The (001) surface plane of B20 nickel monosilicide (d_slab = 11.2 Å) was studied in DFT-r2SCAN, where its E_vac − EF equals 4.78 eV. Measurements on NiSi (Pnma) find a work function of 4.82 eV.